Computed values

With MACE-MPA-0 (machine-learned potential), we obtain for S₂Se₂UZr (Pmn2₁) a conventional cell volume of 241.8 Å³ and a number of atoms in the cell of 12. Calculations on Cl₃H₃NSc (P1̄) with r²SCAN yield a conventional cell volume of 558.7 Å³ and a number of formula units Z of 4. With RPBE, we obtain for inverse perovskite Ba₃OPb (Pm3̄m) a conventional cell volume (5 atoms) of 176.7 Å³. Calculations on InGaAlAs3 (P3m1) with r²SCAN yield a conventional cell volume (6 atoms) of 147.9 Å³. Calculations on BiO₂SY (P3m1) with HSE06+D3 yield a conventional cell volume of 83.95 Å³ and a number of atoms in the cell of 5. Calculations on Al₅Ga₂Mg₄ (P2/m) with r²SCAN yield a conventional cell volume of 201.5 Å³ and a number of formula units Z of 1. With DFT-LDA, we obtain for ZnIn2SnN4 (I-4) a conventional cell volume of 225.3 Å³ and a number of atoms in the cell of 16. With GGA-PBEsol, we obtain for tetragonal strontium titanate a conventional cell volume (Z = 4) of 235.1 Å³. Calculations on Ni4B3 (Pnma) with GGA-PBEsol yield a conventional cell volume of 228.2 Å³, a number of atoms in the cell of 28 and a volume per atom of 8.150 Å³. Calculations on HfRh2Be (Fm-3m) with r²SCAN yield a conventional cell volume (16 atoms) of 226.7 Å³. With GGA-PBEsol, we obtain for Ag₆Se₆Te (R3̄m) a conventional cell volume (hexagonal axes) of 913.6 Å³ and a number of atoms in the cell of 39. Calculations on OsSbP (P21/c) with HSE yield a conventional cell volume of 212.2 Å³, a number of atoms in the cell of 12 and a volume per atom of 17.68 Å³. Calculations on ZnSnH6 (Imma) with PET-OMat-S (machine-learned potential) yield a conventional cell volume (Z = 4) of 475.8 Å³. Calculations on HgSe₅Sn₄ (C2/m) with r²SCAN yield a conventional cell volume of 532.8 Å³ and a number of formula units Z of 2. Calculations on CuO₆Y₃ (P1̄) with N12 yield a conventional cell volume (Z = 1) of 126.1 Å³ and a volume per atom of 12.61 Å³. With MS2, we obtain for F₂HSc (P4/mmm) a conventional cell volume of 63.34 Å³ and a number of atoms in the cell of 4.